First-principles data

Compound  Symmetry  Case  Method  Remark  Result
211 MAX phase AlV$_{2}$C  -  -  r2SCAN meta-GGA  -  elastic constant (C11) 354 GPa; elastic constant (C12) 87.6 GPa; elastic constant (C13) 111 GPa; elastic constant (C33) 347 GPa; elastic constant (C44) 158 GPa
PuNiHgO$_{6}$  C2/c  -  r2SCAN+U  -  electrons per atom (filled shells, Pu 5f) 4.8; band centre from the valence band top (filled shells, Pu 5f) -2.06 eV; electrons per atom (filled shells, O 2p) 4.6; band centre from the valence band top (filled shells, O 2p) -2.71 eV
KCr20S32  Cm  -  r2SCAN meta-GGA  -  density 3.20 g/cm³; energy above competing phases 50 meV/atom; cohesive energy 4.11 eV/atom; states at Fermi level 0.32 per eV per atom
CuCa$_{2}$SrF$_{8}$  P$\bar{1}$  -  r2SCAN meta-GGA  -  shear modulus 29.4 GPa; Young's modulus 75.9 GPa; Poisson ratio 0.29; density 3.82 g/cm³; hydrostatic bulk modulus 59.6 GPa; universal anisotropy index 0.69
CeSrI$_{4}$  C2/c  -  r2SCAN+U  -  plasma frequency 0.45 eV; rms Fermi velocity 0.78 ×10⁵ m/s; resistivity times mean free path 271 ×10⁻¹⁶ Ω m²; lowest plasma frequency 0.03 eV; highest plasma frequency 0.78 eV; resistivity times mean free path along best axis 91.6 ×10⁻¹⁶ Ω m²
Au$_{2}$Y$_{3}$  P4/mbm  -  r2SCAN meta-GGA  -  computed band gap with spin-orbit coupling 0.00 eV
Zn$_{3}$Mg$_{3}$S$_{2}$Te$_{3}$Se  Cm  -1% [010] uniaxial strain  r2SCAN meta-GGA  without LO-TO splitting  highest zone-center phonon frequency 333 cm⁻¹
Ga$_{2}$Na$_{2}$O$_{2}$SSe  Pm  +2% (001) biaxial strain  evGW0@r2SCAN  -  computed band gap 4.50 eV
CrFe2Zn  Cmmm  -  r2SCAN meta-GGA  -  states at the Fermi level 0.62 per eV per atom
phosphorene/MoSi$_{2}$N$_{4}$ van der Waals heterostructure  -  -  r2SCAN+rVV10  -  binding energy 19.14 meV/Å²; spacing 3.463 Å; interface dipole 0.158 eV
Zr$_{6}$O$_{2}$N  P$\bar{3}$1m  (0001) facet  r2SCAN meta-GGA  -  surface energy 1.66 J/m²
O in an interfacial interstitial site of the Si$_{0.75}$Ge$_{0.25}$/Si(110) heterostructure  -  0.6×10¹⁴ cm⁻²  r2SCAN meta-GGA  the alloy is an ordered stand-in  segregation energy (from the interior of Si) -0.11 eV; segregation energy (from the interior of Si0.75Ge0.25) -0.01 eV; shift of the band offsets (Si0.75Ge0.25 less Si) -0.01 eV
Ga$_{3}$B$_{5}$N$_{5}$As$_{3}$  P3m1  in the unit cell of Al$_{3}$B$_{5}$N$_{5}$As$_{3}$  r2SCAN+rVV10  -  density of states within about 0.4 eV of the Fermi level 0.279 states/eV per atom
MnHg$_{3}$O$_{2}$F$_{6}$  P$\bar{3}$m1  -  r2SCAN+U+rVV10  -  field gradient's asymmetry (Mn) 0.00; field gradient Vzz (O) -10.5 ×10²¹ V/m²; field gradient's asymmetry (O) 0.00
Ta$_{3}$NiS$_{6}$  P6$_{3}$22  (0001) facet, outermost layer 3 S, subsurface 3 Ta  r2SCAN meta-GGA  -  work function 5.99 eV
Au$_{2}$NiF$_{8}$  C2  -  r2SCAN+U+rVV10  -  elastic constant (C44) 7.3 GPa; elastic constant (C55) 5.8 GPa; elastic constant (C66) 30.1 GPa; elastic constant (C15) -1.7 GPa; elastic constant (C25) -5.5 GPa; elastic constant (C35) -0.2 GPa
TiS  P$\bar{6}$m2  dilute solid solution of silicon  r2SCAN meta-GGA  it replaces S  heat of solution at saturation 1.56 eV; change of volume 4.4 Å³ per solute atom
CuMn$_{4}$Hf$_{5}$  P4/mmm  +1.2% [110] uniaxial strain  HSEsol  -  net magnetic moment 0.47 μB per atom
Ca$_{2}$Ni$_{0.25}$Co$_{0.75}$WO$_{6}$  P2$_{1}$/c  configurationally random alloy  r2SCAN+U  -  mean sizes of spin moments in atomic spheres (Co) 2.61 μB; mean sizes of spin moments in atomic spheres (Ni) 1.71 μB
Ni$_{3}$Sn$_{4}$(100) on a PrB$_{6}$(111) substrate  -  -  r2SCAN+rVV10  -  shortest distance across 1.93 Å
SnVHfS$_{6}$  R3  -  HSE06+D3(BJ)  -  volume 19.9 Å³ per atom
C13H13NO2S  P-1  -  HSE06 hybrid DFT  -  computed band gap 3.61 eV
GdSF  P4/nmm  -  SevenNet-l3i5+D3(BJ) (machine-learned potential)  -  lowest optical phonon at the zone centre (negative if imaginary) 80.14 cm⁻¹
HgTlAsS$_{3}$  Cmce  absolute temperature 300 K  r2SCAN+rVV10  -  median free path (heat carriers) 11 nm; median speed (heat carriers) 1.1 km/s; median lifetime (heat carriers) 8.9 ps
RuCoNiAl3  P4mm  +2% biaxial strain in the (110) plane, other dimensions held  GGA-PBEsol  -  lowest optical phonon at the zone centre (negative if imaginary) 125.3 cm⁻¹
TaAg$_{3}$S$_{4}$  P$\bar{4}$3m  Ta$_\text{Ag}$ center  HSE06 hybrid DFT  -  transition level above valence band (+1/0) 0.97 eV; transition level below conduction band (+1/0) 1.81 eV; transition level above valence band (0/-1) 2.66 eV; transition level below conduction band (0/-1) 0.12 eV
Sn$_{3}$Si$_{6}$C  Imm2  (100) facet, 7.8 Å thick film  DFT-LDA  -  work function 4.66 eV
RuAsTe  P21/c  at 600 K  r2SCAN meta-GGA  -  frequency below which heat is carried (50%) 80 cm-1; frequency below which heat is carried (90%) 163 cm-1
Th$_{3}$CeO$_{8}$  Pm$\bar{3}$m  -  HSE06 hybrid DFT  -  computed band gap 3.46 eV
Ga$_{4}$In$_{3}$P$_{6}$As  R3m  -  GGA-PBEsol  -  volume 22.7 Å³ per atom
MnCu$_{2}$Ge  P4/mmm  -  r2SCAN meta-GGA  -  states at the Fermi level 0.28 per eV per atom
WCoP2  P63/mmc  -  PBEsol with spin–orbit coupling  -  resistivity rise at 300 K 0.39 % per K; resistivity at 77 K 3.5 μΩ cm; resistivity of 8nm wire along best of three axes at 300 K 30 μΩ cm; current weighted mean free path at 300 K 5.0 nm; Drude lifetime at 300 K 9.5 fs; electronic thermal conductivity by Wiedemann Franz at 300 K 28 W/(m K)